First-principles data

1. zinc blende cadmium(II) telluride (F4̄3m, #216), +1% (001) biaxial strain: DFT (PBEsol) lowest zone-center optical phonon frequency (negative if imaginary) 138.9 1/cm
2. SrVO₆P (P2₁/c, #14): r2SCAN meta-GGA ρ_calc 3.86 g/cm3, energy above the convex hull of competing phases -12 meV atom⁻¹, atomization energy per atom 5.81 eV/atom
3. YGe2 (Cmcm): DFT (PBEsol) logarithmically averaged phonon energy ħω_log 13.3 meV, defect-free London length λ_L 46 nm, intrinsic coherence length ξ_0 272 nm, superconducting gap variation over the Fermi surface 73 %, λ × mean-squared phonon energy 140 meV²
4. TlLiRb₂Cl₆ (Fm3̄m, #225): r2SCAN+rVV10 ρ_calc 3.74 g/cm3, energy above the convex hull of competing phases 4 meV atom⁻¹, atomization energy per atom 3.12 eV/atom
5. Co2MnO4 (Fd-3m): r2SCAN+U V/N 10 Å3/atom
6. rhombohedral KNbO3 (R3m), -0.75% biaxial strain in the (0001) plane: PET-MAD-S 1.6+D3(BJ) (machine-learned potential) strain energy E_s 1.179 meV atom⁻¹, average in-plane stress (tensile positive) -1.986 GPa
7. zinc blende gallium(III) arsenide, under an applied pressure of 6 GPa: DFT (PBEsol) VRH Poisson's ratio 0.298, aggregate compressional wave velocity V_P 5.255 km s⁻¹, transverse sound velocity v_t of the polycrystalline aggregate 2.817 km s⁻¹, Debye temperature (elastic) 339.1 K [experimental value: GaAs (F-43m) at ambient pressure: Poisson's ratio 0.24, longitudinal speed of sound 5.24 km/s, transverse speed of sound 3.35 km/s (300 K); GaAs (zincblende, F-43m) at ambient pressure: Debye temperature 344 K (300 K)]
8. Ag9Au2Sb (C2/m): DFT (PBEsol) ΔH_f 0.0 eV/atom